- tetragonal YHf2Ru3 (P4/mmm): r2SCAN Im ε_inter at ħω = 0.5 eV 26, Im ε_inter at ħω = 0.75 eV 11, Im ε_inter at ħω = 1 eV 11, Im ε_inter at ħω = 1.25 eV 19, Im ε_inter at ħω = 1.5 eV 25, Im ε_inter at ħω = 2 eV 19
- orthorhombic Y2Al2SnSi (Amm2): r2SCAN Im ε_inter at ħω = 3 eV 19, Im ε_inter at ħω = 5 eV 8.2
- hexagonal ordered Mg0.5Zn1.5Pt (P6/mmm): r2SCAN Im ε_inter at ħω = 0.5 eV 69, Im ε_inter at ħω = 0.75 eV 29, Im ε_inter at ħω = 1 eV 26, Im ε_inter at ħω = 1.25 eV 20, Im ε_inter at ħω = 1.5 eV 18, Im ε_inter at ħω = 2 eV 13
- hexagonal HoRh6Ge4 (P-6m2): r2SCAN Im ε_inter at ħω = 3 eV 14, Im ε_inter at ħω = 5 eV 9.9
- orthorhombic BaGa2AlGe (Imm2): r2SCAN Im ε_inter at ħω = 0.5 eV 36, Im ε_inter at ħω = 0.75 eV 42, Im ε_inter at ħω = 1 eV 31, Im ε_inter at ħω = 1.25 eV 27, Im ε_inter at ħω = 1.5 eV 26, Im ε_inter at ħω = 2 eV 29
- YMg2Zn9 (R-3m): r2SCAN Im ε_inter at ħω = 3 eV 17, Im ε_inter at ħω = 5 eV 3.7
- tetragonal MgPt2Ga (I4/mmm): r2SCAN Im ε_inter at ħω = 3 eV 13, Im ε_inter at ħω = 5 eV 7.8
- ScTi3Ir4 (P4/mmm): r2SCAN Im ε_inter at ħω = 0.5 eV 21, Im ε_inter at ħω = 0.75 eV 18, Im ε_inter at ħω = 1 eV 21, Im ε_inter at ħω = 1.25 eV 20, Im ε_inter at ħω = 1.5 eV 21, Im ε_inter at ħω = 2 eV 29
- monoclinic Hf2Se3 (C2/c): r2SCAN Im ε_inter at ħω = 3 eV 4.7, Im ε_inter at ħω = 5 eV 7.6
- orthorhombic Ba2Ag5Al5 (Pmmm): r2SCAN Im ε_inter at ħω = 3 eV 11, Im ε_inter at ħω = 5 eV 5.0
- monoclinic YPtAl3 (P21/m): r2SCAN Im ε_inter at ħω = 3 eV 13, Im ε_inter at ħω = 5 eV 7.7
- hexagonal SmRu3B2 (P6/mmm): r2SCAN Im ε_inter at ħω = 3 eV 16, Im ε_inter at ħω = 5 eV 7.1